CHGNet 0.3.0 (machine-learned potential) predicts that monoclinic CdMg₃O₄ (Pm) has a conventional cell volume of 107.7 Å³ and a number of formula units Z of 1.
r²SCAN+rVV10 gives orthorhombic Sm₂TlTe (Cmcm) a cell volume V (16 atoms) of 477.0 Å³.
r²SCAN predicts that tetragonal Mn₃TiN₄ (I4/mmm) has a unit cell volume of 150.4 Å³, a number of formula units Z of 2 and a volume per atom of 9.400 Å³.
HSE gives antifluorite potassium telluride a conventional cell volume (12 atoms) of 550.1 Å³.